DFT results

HfPd₃Pt₄ in Immm by DFT-r2SCAN -> interband imaginary permittivity ε″ at 3 eV 14, interband imaginary permittivity ε″ at 5 eV 8.6
Zr₂AuSb₃ in P4̄m2 by DFT-r2SCAN -> interband imaginary permittivity ε″ at 3 eV 18, interband imaginary permittivity ε″ at 5 eV 10